According to G0W0+BSE, germane (space group P2_12_12_1, No. 19) has a median energy of the optical transitions of 9.277 eV. At the r2SCAN+rVV10 level, C32H30Cu2N6O6 (space group P-1, No. 2) shows a shear modulus of 7.1 GPa, a Young's modulus of 18.2 GPa, a Poisson ratio of 0.28, a density of 1.66 g/cm³, a hydrostatic bulk modulus of 12.2 GPa and a universal anisotropy index of 6.7.